Simulation summary

formula  symmetry  method  result
Ag6AsPO8  P23  PBEsol  volume of the unit cell 219.8 Å³; number of atoms in the cell 16
LiNdSb2  P4/nmm  PBE  volume of the unit cell (8 atoms) 205.8 Å³; volume per atom 25.72 Å³
bismuth orthotantalate  Pnna  SCAN  volume of the unit cell 330.5 Å³; number of formula units Z 4
Al4RuCo4Ni  P4/mmm  PBEsol  volume of the unit cell (10 atoms) 115.5 Å³; volume per atom 11.55 Å³